HSE06 predicts that Al in place of Si at the interface of TiN(001) on Si(001) (1.35×10¹⁴ per cm²) (remark: a coarse k-mesh; an idealized interface; the same calculation in r2SCAN failed its lab check) has an electron barrier change due to interface doping, ΦBn(doped) − ΦBn(clean) of 0.19 eV.